[HSE06] Co3Cr4(PO4)6 in P-1: computed least direct gap = 3.98 eV
[r²SCAN] AlIr3La2 in R-3m: quadrupole coupling size (Al) = 8.35 MHz, highest NQR line (Al) = 2.51 MHz
[r²SCAN+D3(BJ)] Nb5Ag in Cmmm, +3% uniaxial strain along [100]: density of states within about 0.2 eV of the Fermi level = 0.894 states/eV per atom, energy relative to the unstrained cell = 6.878 meV/atom, uniaxial stress, positive in tension = 3.673 GPa
[r²SCAN+D4] Cs2MgI3Cl in Immm: static dielectric constant = 7.9
[r²SCAN] GaNi7Sb2 in I4/mmm: quadrupole coupling size (Sb) = 142 MHz, highest NQR line (Sb) = 42.5 MHz
[HSE06+SOC] BeGeSb2 in I-42d, holes in the valence band: Seebeck coefficient at 300 K (doping 1e+18 per cm³) = 375 μV/K, Seebeck coefficient at 300 K (doping 1e+19 per cm³) = 196 μV/K, Seebeck coefficient at 300 K (doping 1e+20 per cm³) = 66 μV/K
[SevenNet-0 (machine-learned potential)] Al3As4Ga4P3 in Imm2: volume = 22.4 Å³/atom
[r²SCAN] PSeCl in C2/m: r2SCAN gap without the coupling = 2.06 eV
[r²SCAN] AlBMgO4 in Pnma: net magnetic moment = 0.00 μB/atom
[r²SCAN+U] Be19CrO20 in P42/mmc: largest atomic moment = 2.74 μB, magnetisation = 0.00 T, lead of parallel spins over the best other order = -528 meV per magnetic atom
[r²SCAN+rVV10] GeTe3V in P-1: elastic constant (C24) = 0.5 GPa, elastic constant (C25) = -4.9 GPa, elastic constant (C26) = 1.0 GPa, elastic constant (C34) = 0.4 GPa, elastic constant (C35) = -0.1 GPa, elastic constant (C36) = 3.2 GPa
[r²SCAN] Ag2BaSn2 in I4/mmm, Mn at infinite dilution (remark: it replaces Ag): heat of solution at saturation = 0.16 eV, change of volume = -0.3 Å³ per solute atom, solute moment = 4.2 μB
[LDA] AuCu8 in I4/mmm (remark: doubtful: it includes the strain energy of another functional's geometry): formation energy = 0.00 eV/atom
[r²SCAN+rVV10] PbAc2Br8 in C2/m: nearest neighbours (Pb–Br) = 3.01 Å, nearest neighbours (Ac–Br) = 3.04 Å
[r²SCAN] Sc3AgN in Imma: electrons per atom (filled shells, Sc 3d) = 1.8, band centre from the Fermi level (filled shells, Sc 3d) = -1.83 eV, electrons per atom (filled shells, Ag 4d) = 9.7, band centre from the Fermi level (filled shells, Ag 4d) = -5.11 eV, electrons per atom (filled shells, N 2p) = 4.3, band centre from the Fermi level (filled shells, N 2p) = -4.03 eV
[r²SCAN+U shifted to the HSE06 gap] spinel dicobalt silicate: refractive index at long wavelengths = 1.90, electronic permittivity = 3.62, refractive index at 589 nm = 1.94, Abbe number = 37, onset of direct absorption at 1 per μm = 4.06 eV, computed onset above band gap = 0.43 eV; vs expt.: Co2SiO4 (beta (modified spinel), Imma): refractive index = 1.93 (at 589 nm, middle principal value)
[r²SCAN+rVV10 with HSE06 band edges] InTe (indium(II) telluride) in R3m, Br_Te, 3a (0, 0, 0.28): zero phonon line (hole capture at charge -1) = 0.54 eV, classical barrier to nonradiative capture (hole capture at charge -1) = 0.01 eV
[r²SCAN] BaCuS2 in P4/nmm: nearest neighbours (Cu–S) = 2.32 Å, nearest neighbours (Ba–S) = 3.14 Å
[r²SCAN+rVV10] AlGa3N4(010) [Cm] [wurtzite (11-20)] with a Ti2O(10-10) [P-3m1] overlayer: shortest distance across = 1.86 Å, interface dipole = -0.33 eV
[r²SCAN] AuMg4Pd3 in R-3m: formation energy = -0.69 eV/atom
[HSE06] GaGeZn4 in Pmmm (remark: doubtful: it includes the strain energy of another functional's geometry): formation energy = 0.12 eV/atom
[r²SCAN] AlLaNi2 in P63/mmc: formation energy = -0.49 eV/atom
[HSE06] BiGaIr2Nb2 in I-42d: computed band gap = 1.10 eV
[r²SCAN] Co–P metallic glass (82 at.% Co and 18 at.% P) (remark: a learned potential made the glass): density = 8.227 g/cm³, mean coordination = 12.22, mean bond length = 2.485 Å, formation energy = -0.079 eV/atom